calcium scandium oxide (#62)
functional: r2SCAN+U ΔSCF, scaled to measurement
predicted lowest Ce³⁺ 4f → 5d excitation energy: 2.67 eV

Sr-åkermanite (Sr2MgSi2O7) (P-421m)
functional: r2SCAN+U ΔSCF, scaled to measurement
predicted lowest Ce³⁺ 4f → 5d excitation energy: 3.74 eV

BaSi2O5 (Pnma)
functional: r2SCAN+U ΔSCF, scaled to measurement
predicted lowest Ce³⁺ 4f → 5d excitation energy: 4.12 eV

Ba2CaZrH2O4 (#127)
functional: r2SCAN+U ΔSCF, scaled to measurement
predicted lowest Ce³⁺ 4f → 5d excitation energy: 1.37 eV